DFT results

compound  symmetry  theory  result
trigonal AgScTe6TiZr  P312  r2SCAN meta-GGA  conventional cell volume 291.9 Å³; number of atoms in the cell 10; volume per atom 29.19 Å³
rhombohedral I3LiMn  R-3  r²SCAN+U+rVV10  volume of the unit cell (hexagonal axes, Z = 6) 931.5 Å³
cubic Ag2Br6Se  Fm-3m  DFT (PBEsol)  unit-cell volume (Z = 4) 966.7 Å³
Re3Fe4Pd  P-6m2  r2SCAN meta-GGA  unit cell volume 107.3 Å³; number of atoms in the cell 8
orthorhombic KO8Ta3  Cmcm  r2SCAN meta-GGA  volume of the unit cell (Z = 4) 726.2 Å³; volume per atom 15.13 Å³
orthorhombic MgO3Zn2  C222_1  PET-OMAD-S (machine-learned potential)  unit cell volume (Z = 4) 284.2 Å³; volume per atom 11.84 Å³
HfTaNb2N4  P3m1  PET-MAD-S 1.6 (machine-learned potential)  volume of the conventional unit cell (8 atoms) 86.76 Å³; volume per atom 10.84 Å³
hexagonal GdPt3  P6_3/mmc  r2SCAN meta-GGA  cell volume V (8 atoms) 141.8 Å³; volume per atom 17.73 Å³